Computed values

[r2SCAN meta-GGA] La3ScIn12 (space group P4/mmm): real part of the relative permittivity at 633 nm = -18, Im(ε) at 633 nm = 23
[r2SCAN meta-GGA] lithium germanide LiGe (space group P2/m): magnetic moment = 0.0 Bohr magnetons per atom
[HSE06 hybrid DFT] silver nickel bromide Ag₂NiBr₆ (space group P2₁/c): calculated smallest direct gap = 0.55 eV
[r2SCAN meta-GGA] HfTi3Rh6 (space group P21/m): principal EFG component Vzz at the Hf site = -5.60 ×10²¹ V/m², (Vxx − Vyy)/Vzz at the Hf site = 0.01, Hf quadrupolar coupling magnitude = 456 MHz, Hf NQR frequency ν_NQR (highest line) = 97.8 MHz
[r2SCAN+rVV10] Eu2O2(SO4) (space group C2/c): longitudinal sound velocity = 5.44 km/s, shear-wave speed = 2.79 km/s, Debye characteristic temperature = 401 K [expt.: Debye temperature = 360 K (powder, calorimetric, common value for Y, La and Eu compounds, +/-50 K, heat-pulse calorimetry)]
[r2SCAN meta-GGA] W₂Mn₃Co intermetallic (space group R3̄m): magnetic moment = 0.4 Bohr magnetons per atom
[r2SCAN meta-GGA] Sc₂HfIr₃ intermetallic (space group P4/mmm): bare intraband plasma frequency ħω_p = 5.15 eV, lowest bare plasma energy over all polarisations = 3.18 eV, energy of the lowest-lying plasmon = 13.44 eV, localised surface plasmon Q factor (−ε1/ε2) for 633 nm light = 0.28, fraction of incident sunlight absorbed by an opaque specimen = 41 %, visible light transmittance of a 10 nm film = 34 %
[r2SCAN meta-GGA] yttrium zirconium oxide Y₄Zr₃O₁₂ (space group P1): upper-bound estimate of the polarization reversal barrier Eb = 95.2 meV atom⁻¹, polar well depth ΔE per atom (upper bound) = 95.2 meV atom⁻¹, intrinsic coercive field Ec (upper bound) = 48.2 MV/cm, energy of the nonpolar reference structure relative to the polar phase = 95.2 meV atom⁻¹
[HSE06 + spin-orbit coupling] YSc(AsO4)2 (space group I-4m2), holes: maximum PF/τ at 300 K = 24 ×10¹⁰ W/(m K² s), maximum PF/τ at 600 K = 49 ×10¹⁰ W/(m K² s), maximum PF/τ at 900 K = 59 ×10¹⁰ W/(m K² s)
[r2SCAN meta-GGA] WPt₅Zn₄ intermetallic (space group P4/mmm): mean imaginary part of the interband dielectric function from 800 to 2500 nm = 43
[mTASK] NaAcPb2Se2S2 (space group Imm2): calculated E_gap = 1.9 eV
[r2SCAN meta-GGA] marcasite chromium diantimonide: square root of the a-axis mean-square displacement of Cr at 298 K = 0.081 Å, √⟨u_b²⟩ of Cr at 298 K = 0.079 Å, root-mean-square displacement of chromium along the c axis at 298 K = 0.087 Å, square root of the a-axis mean-square displacement of Sb at 298 K = 0.083 Å, √⟨u_b²⟩ of Sb at 298 K = 0.084 Å, root-mean-square displacement of antimony along the c axis at 298 K = 0.094 Å